Computed values

| crystal | symmetry | theory | result |
|---|---|---|---|
| ZnHg$_{4}$SeTe$_{4}$ | #1 | GGA-PBEsol | unit cell volume 319.8 Å³; number of formula units Z 1 |
| β-sodium ferrite | - | r2SCAN+U | unit cell volume 217.3 Å³; number of formula units Z 4 |
| BaIr$_{2}$Ru | #160 | r²SCAN | unit-cell volume (hexagonal axes) 289.0 Å³; number of atoms in the cell 12 |
| Zr2IrSi2 | C2/m | r²SCAN | volume of the conventional unit cell (20 atoms) 338.2 Å³ |
| K2PtCl6-type Rb$_{2}$WCl$_{6}$ | - | PET-MAD-S 1.6 (machine-learned potential) | unit cell volume 972.9 Å³; number of formula units Z 4; volume per atom 27.03 Å³ |
| RbClF | I4/mmm | GGA-PBEsol | unit cell volume (12 atoms) 291.4 Å³; volume per atom 24.28 Å³ |
| delta′-dititanium nitride | #141 | r²SCAN | volume of the conventional unit cell 151.0 Å³; number of atoms in the cell 12 |
| Sr$_{2}$SI$_{2}$ | #12 | rev-vdW-DF2 | volume of the unit cell (10 atoms) 367.1 Å³ |
| niobium(IV) sulfide | #12 | rev-vdW-DF2 | unit cell volume 457.2 Å³; number of formula units Z 8; volume per atom 19.05 Å³ |
| Sr$_{2}$HfTiO$_{6}$ | #87 | GGA-PBE | cell volume 261.3 Å³; number of formula units Z 2 |
| HfTi$_{2}$ZrO$_{8}$ | #82 | r²SCAN | unit cell volume 256.4 Å³; number of formula units Z 2 |
| MgHgAsBr | #160 | GGA-PBEsol | unit cell volume (hexagonal axes) 359.7 Å³; number of formula units Z 3 |